Computed values

Br7Cs3S2Ti2 [Cmcm, #63] | DFT-r2SCAN | unit cell volume 1872 Å³ | number of atoms in the cell 56 | volume per atom 33.43 Å³
InLaSiSn [Pmmm, #47] | DFT (LDA) | unit cell volume 93.64 Å³ | number of atoms in the cell 4